Within DFT-HSE06, Sr2N2S (C2/c) is found to have a computed smallest direct band-gap energy E$_{g}$,dir of 1.80 eV.
HfV$_{3}$O$_{9}$ (Cc, monoclinic) was studied in r2SCAN+U and HSE06 (remark: signs depend on the cell's orientation), where its piezoelectric stress constant (e$_{11}$) equals -0.17 C/m2, its piezoelectric stress constant (e$_{12}$) equals -0.16 C/m2, its piezoelectric stress constant (e$_{13}$) equals -0.09 C/m2, its piezoelectric stress constant (e$_{15}$) equals -0.07 C/m2, its piezoelectric stress constant (e$_{24}$) equals 0.00 C/m2 and its piezoelectric stress constant (e$_{26}$) equals 0.07 C/m2.